The H interstitial (H(i)) in O3-NaRhO2 was studied in DD-RSH-CAM, where its (1+/0) level relative to the valence band maximum equals 2.51 eV, its (1+/0) level's depth below the conduction band minimum equals 1.84 eV, its (0/1−) level relative to the valence band maximum equals 3.49 eV and its (0/1−) level's depth below the conduction band minimum equals 0.86 eV.
Te at the Br position (Te(Br)) in Ta3SBr7 (Cm) (site 2a at 0.44 0 0.27) was studied in HSE06 hybrid DFT, where its (0/1−) level relative to the valence band maximum equals 0.96 eV and its (0/1−) level's depth below the conduction band minimum equals 0.63 eV.
Within r2SCAN with HSE06 band edges, O vacancy in CdO (Fm-3m) (remark: further charges may be stable; Its formation energy is below zero at every Fermi level, so either the crystal takes up this defect in bulk, or a competing phase that would limit it isn't listed) is found to have a (2+/1+) level relative to the valence band maximum of 0.87 eV, a (2+/1+) level's depth below the conduction band minimum of 0.03 eV, a (1+/0) level relative to the valence band maximum of 0.89 eV and a (1+/0) level's depth below the conduction band minimum of 0.01 eV.
As on the Ga site (As(Ga)) in wurtzite GaAs was studied in DD-RSH-CAM (remark: further charges may be stable), where its (2+/1+) level relative to the valence band maximum equals 0.42 eV, its (2+/1+) level's depth below the conduction band minimum equals 1.11 eV, its (1+/0) level relative to the valence band maximum equals 0.78 eV and its (1+/0) level's depth below the conduction band minimum equals 0.75 eV.
Within r2SCAN with HSE06 band edges, the O self-interstitial (O(i)) in MgHgO2 (R-3m) is found to have a (1+/0) level relative to the valence band maximum of 0.79 eV, a (1+/0) level's depth below the conduction band minimum of 2.43 eV, a (0/2−) level relative to the valence band maximum of 2.65 eV and a (0/2−) level's depth below the conduction band minimum of 0.56 eV.
Within r2SCAN with HSE06 band edges, interstitial H in MgAl2O4 spinel (Fd-3m) is found to have a (1+/1−) level relative to the valence band maximum of 5.07 eV and a (1+/1−) level's depth below the conduction band minimum of 2.11 eV.
An O monovacancy (V(O)) in tetragonal BaWO4 was studied in HSE06 hybrid DFT (remark: further charges may be stable), where its (2+/0) level relative to the valence band maximum equals 3.47 eV, its (2+/0) level's depth below the conduction band minimum equals 2.84 eV, its (0/1−) level relative to the valence band maximum equals 5.86 eV and its (0/1−) level's depth below the conduction band minimum equals 0.45 eV.
O vacancy in ZnAs2O4 (P21/c) (site 4e at 0.5 0.24 0.69) was studied in r2SCAN+rVV10 with HSE06 band edges, where its (2+/0) level relative to the valence band maximum equals 1.93 eV, its (2+/0) level's depth below the conduction band minimum equals 2.91 eV, its (0/2−) level relative to the valence band maximum equals 3.60 eV and its (0/2−) level's depth below the conduction band minimum equals 1.24 eV.